{"compound": "Ga3 Mg6 Sr2", "space_group": "P-62m, No. 189", "method": "DFT (r2SCAN)", "permittivity at 633 nm (ε1)": -6.1, "permittivity at 633 nm (ε2)": 14}
{"compound": "CuAu-I ordered InGaAs2", "space_group": "P-4m2", "system": "Si on In's site next to a vacancy of Ga, an ordered alloy", "method": "hybrid DFT (HSE06)", "remark": "Si_In–v_Ga(0) may not be converged; Si_In–v_Ga can rearrange into a lower defect", "transition level above valence band (0/-1) [eV]": 0.09, "transition level below conduction band (0/-1) [eV]": 0.54}
{"compound": "F12 Ge1 Te2", "space_group": "Pnnm, No. 58", "method": "DFT (r2SCAN)", "elastic constant (C11) [GPa]": 17.4, "elastic constant (C12) [GPa]": 22.1, "elastic constant (C13) [GPa]": 16.3, "elastic constant (C22) [GPa]": 42.4, "elastic constant (C23) [GPa]": 34.8, "elastic constant (C33) [GPa]": 44.7}
{"compound": "C1 Li2 N2", "space_group": "I4/mmm, No. 139", "method": "DFT (r2SCAN)", "field gradient Vzz (Li) [×10²¹ V/m²]": 0.085, "field gradient's asymmetry (Li)": 0.00, "quadrupole coupling size (Li) [MHz]": 0.082, "highest NQR line (Li) [MHz]": 0.041, "field gradient Vzz (C) [×10²¹ V/m²]": -4.47, "field gradient's asymmetry (C)": 0.00}
{"compound": "La(111)–ZnGa2O4(001) (spinel type) interface", "method": "r²SCAN+rVV10 with HSE06 band edges", "electron barrier [eV]": 0.86}
{"compound": "Nb6 Sn1 W1", "space_group": "Pm-3, No. 200", "method": "DFT (r2SCAN)", "permittivity at 633 nm (ε1)": -5.7, "permittivity at 633 nm (ε2)": 27}
{"compound": "2H-YCuO2", "space_group": "P63/mmc", "system": "+2.4% shear strain between [11-20] and [1-100]", "method": "DFT (r2SCAN)", "energy relative to the unstrained cell [meV/atom]": 1.688, "shear stress [GPa]": 1.472}
{"compound": "Ge2 Ni9 Ta1", "space_group": "P4/mmm, No. 123", "method": "DFT (r2SCAN)", "quadrupole coupling size (Ge) [MHz]": 3.60, "highest NQR line (Ge) [MHz]": 0.600}
{"compound": "V(110)–LiYF4(112) (scheelite type) interface", "method": "r²SCAN+rVV10", "remark": "this method failed a lab check: a work of adhesion's change between two substrates", "work of separation [J/m²]": 0.880, "work of adhesion (at most twice the metal's surface energy) [J/m²]": 0.883, "contact angle [degrees]": 134}
{"compound": "Cu1 Fr1 S3", "space_group": "C2/c, No. 15", "method": "r²SCAN+rVV10", "electron density of states mass [m_e]": 2.5, "effective density of conduction states at 300 K [per cm³]": 1e+20, "distance to the next conduction band [eV]": 0.18, "hole mass [m_e]": 1.2, "hole density of states mass [m_e]": 2.4, "effective density of valence states at 300 K [per cm³]": 9.4e+19}
{"compound": "YBr2Cl", "space_group": "C2/m", "method": "r²SCAN+rVV10", "hole mass (along [101]) [m_e]": 0.84, "hole mass (at 3° from [10−1]) [m_e]": 4.7, "hole mass (along b) [m_e]": 5.0}
{"compound": "tetragonal SnP", "method": "DFT (r2SCAN)", "permittivity at 633 nm (ε1)": 15, "permittivity at 633 nm (ε2)": 12}